a test of r2SCAN+rVV10's magnetic order (no splitting calculated) predicts that monoclinic AgCl6HgNa2 (space group P21/c, No. 14) has a mean altermagnetic splitting in HSE06 of 0.000 eV. a test of r2SCAN's magnetic order (no splitting calculated) predicts that monoclinic Ba2CoNiO5 (space group C2, No. 5) has a mean altermagnetic splitting in HSE06 of 0.000 eV. a study of an altermagnet's splitting in HSE06 (with r2SCAN+U's k-mesh correction) predicts that orthorhombic Fe2O4Pb (space group Ama2, No. 40) (remark: from a coarse k-mesh) has a mean altermagnetic splitting in HSE06 of 0.027 eV. a test of r2SCAN+U+rVV10's magnetic order (no splitting calculated) gives TiHCl2 (space group C2/c) a mean altermagnetic splitting in HSE06 of 0.000 eV. a study of an altermagnet's splitting in HSE06 (with r2SCAN+U+rVV10's k-mesh correction) gives orthorhombic CoI2 (space group Pna21, No. 33) (remark: from a coarse k-mesh) a mean altermagnetic splitting in HSE06 of 0.019 eV. a study of an altermagnet's splitting in HSE06 (with r2SCAN's k-mesh correction) predicts that alpha-Cu2O7V2 (remark: from a coarse k-mesh) has a mean altermagnetic splitting in HSE06 of 0.015 eV. a study of an altermagnet's splitting in HSE06 (with r2SCAN's k-mesh correction) gives orthorhombic MgMnS2 (space group P2221, No. 17) (remark: from a coarse k-mesh) a mean altermagnetic splitting in HSE06 of 0.107 eV. a test of r2SCAN+rVV10's magnetic order (no splitting calculated) gives monoclinic CuF6MnRb (space group C2/c, No. 15) a mean altermagnetic splitting in HSE06 of 0.000 eV. a test of r2SCAN's magnetic order (no splitting calculated) predicts that monoclinic IrLa2MgO6 (space group P21/c, No. 14) has a mean altermagnetic splitting in HSE06 of 0.000 eV. a study of an altermagnet's splitting in HSE06 (with r2SCAN+U's k-mesh correction) gives MgMnFeCl6 (space group Pnn2) (remark: from a coarse k-mesh) a mean altermagnetic splitting in HSE06 of 0.074 eV. a study of an altermagnet's splitting in HSE06 (with r2SCAN+U's k-mesh correction) gives TlNiF5 (space group C2/c) a mean altermagnetic splitting in HSE06 of 0.011 eV. a test of r2SCAN's magnetic order (no splitting calculated) gives monoclinic F4KMn (space group C2/c, No. 15) a mean altermagnetic splitting in HSE06 of 0.000 eV.